Computed values

Within r²SCAN, NiCaCN (P4/nmm) is found to have a cell volume V of 87.88 Å³ and a number of atoms in the cell of 8. wurtzite AlAs (P63mc) was studied in GGA-PBE, where its volume of the unit cell (Z = 2) equals 93.98 Å³ and its volume per atom equals 23.49 Å³. Within GGA-PBE, NiHfSi (F-43m) is found to have a conventional cell volume of 193.5 Å³ and a number of atoms in the cell of 12. Within optB88-vdW, AuFr4Br3 (Cmmm) is found to have a cell volume (Z = 2) of 795.7 Å³. Within PET-OMat-S (machine-learned potential), Gd2S2Te (P-3m1) is found to have a unit cell volume of 137.5 Å³ and a number of formula units Z of 1. RhTa (R-3m) was studied in PET-MAD-S 1.6 (machine-learned potential), where its cell volume V (hexagonal axes) equals 95.59 Å³ and its number of atoms in the cell equals 6. Within GGA-PBE, Nb4CN3 (Pm-3m) is found to have a cell volume of 88.14 Å³ and a number of formula units Z of 1. Within GGA-PBEsol, Heusler InNi2Mg (Fm-3m) is found to have a cell volume (Z = 4) of 226.8 Å³. Within r²SCAN, PdLaCu (P-62m) is found to have a cell volume of 188.0 Å³ and a number of atoms in the cell of 9. Ga3Ni8Fe (Immm) was studied in r²SCAN, where its unit cell volume equals 270.0 Å³ and its number of formula units Z equals 2. CdZnP2O7 (C2) was studied in GGA-PBE, where its cell volume V equals 262.8 Å³, its number of formula units Z equals 2 and its volume per atom equals 11.95 Å³. Within rev-vdW-DF2, Se (P3221) is found to have a cell volume V of 247.7 Å³ and a number of atoms in the cell of 9.